Calculations on Hf2SrN3 (No. 164) with r²SCAN yield a unit cell volume of 79.62 Å³ and a number of formula units Z of 1.
With PET-MAD-S 1.6 (machine-learned potential), we obtain for CuPt-ordered InGaSb2 (R3m) a unit cell volume (hexagonal axes) of 384.0 Å³, a number of formula units Z of 3 and a volume per atom of 32.00 Å³.
With PET-OMAD-S (machine-learned potential), we obtain for Sn2SSe (No. 166) a unit cell volume (hexagonal axes) of 299.1 Å³ and a number of formula units Z of 3.
Calculations on W2Nb2CN (No. 99) with RPBE yield a unit cell volume (Z = 1) of 78.15 Å³.